First-principles data

According to DFT-r2SCAN, YSnO₂F (P4/nmm, tetragonal) has a cell volume V (10 atoms) of 152.4 Å³.
According to DFT-PBEsol, titanium disulfide (TiS₂) (P4₂/nmc, tetragonal) has a unit cell volume (6 atoms) of 105.1 Å³.
At the PET-MAD-S 1.6 (machine-learned potential) level, LuSe (P63/mmc) shows a unit cell volume of 178.9 Å³, a number of atoms in the cell of 8 and a volume per atom of 22.36 Å³.
According to r2SCAN+rVV10, Ce4PAt5 (C2/m) has a unit cell volume (20 atoms) of 755.6 Å³ and a volume per atom of 37.78 Å³.
According to MACE-MPA-0 (machine-learned potential), CoIrAgCu (P3m1) has a unit cell volume of 56.35 Å³ and a number of formula units Z of 1.
At the MACE-MPA-0 (machine-learned potential) level, cubic titanium trialuminide shows a cell volume (Z = 1) of 62.10 Å³.
At the DFT-r2SCAN level, ScFe₄Si₈ (I4/mmm, tetragonal) shows a unit cell volume (26 atoms) of 309.9 Å³ and a volume per atom of 11.92 Å³.
At the DFT-r2SCAN level, Ni₂AuIn (Fm3̄m, cubic) shows a cell volume V of 230.1 Å³ and a number of atoms in the cell of 16.
At the PET-OMat-S (machine-learned potential) level, Co₂PdNi (Pmmm, orthorhombic) shows a cell volume (4 atoms) of 48.44 Å³.
According to SevenNet-l3i5 (machine-learned potential), SiTa (I-4m2) has a unit-cell volume (Z = 2) of 67.71 Å³ and a volume per atom of 16.93 Å³.
According to optB86b-vdW, SbSiTe₃ (R3̄, rhombohedral) has a volume of the conventional unit cell (hexagonal axes) of 963.0 Å³, a number of atoms in the cell of 30 and a volume per atom of 32.10 Å³.
At the DFT-r2SCAN level, DyRhBi (Pnma, orthorhombic) shows a unit cell volume (12 atoms) of 267.8 Å³.
According to DFT-r2SCAN, Zr₃RhIr₂Sn₃ (P6̄, hexagonal) has a cell volume V (Z = 1) of 173.3 Å³.
According to DFT-PBEsol, Cd₂SeTe (P3m1, trigonal) has a unit cell volume (12 atoms) of 372.9 Å³.
According to rev-vdW-DF2, AgAlS2 (R-3m) has a cell volume V (hexagonal axes, 12 atoms) of 235.7 Å³.
At the DFT-PBEsol level, Ba3SrHf2S8 (C2) shows a unit-cell volume of 812.8 Å³ and a number of formula units Z of 2.
According to DFT-r2SCAN, Eu4N2BrCl (P-6m2) has a cell volume V of 173.8 Å³ and a number of formula units Z of 1.
According to DFT-r2SCAN, Mn₃Ge (Pm3̄n, cubic) (remark: doubtful) has a unit cell volume (Z = 2) of 119.6 Å³.
At the r2SCAN+rVV10 level, C₅H₅ClN₂ (P2₁/c, monoclinic) shows a volume of the conventional unit cell (52 atoms) of 516.4 Å³.
According to r2SCAN+U, Sr₈Ti₅Re₃O₂₄ (P4/m, tetragonal) has a volume of the conventional unit cell (Z = 1) of 486.8 Å³ and a volume per atom of 12.17 Å³.
According to SevenNet-l3i5 (machine-learned potential), niningerite (magnesium sulfide) has a cell volume V (Z = 4) of 142.9 Å³ and a volume per atom of 17.86 Å³.
According to DFT-r2SCAN, Ba₈Sr₂PdAu₃O₁₆ (P4̄m2, tetragonal) has a unit cell volume of 508.5 Å³, a number of atoms in the cell of 30 and a volume per atom of 16.95 Å³.
According to DFT-r2SCAN, LaNiIrGa₂ (I4̄m2, tetragonal) has a cell volume V (Z = 2) of 182.4 Å³.
At the SevenNet-l3i5 (machine-learned potential) level, FeCo₃Ge (Cmcm, orthorhombic) shows a cell volume V (20 atoms) of 230.2 Å³ and a volume per atom of 11.51 Å³.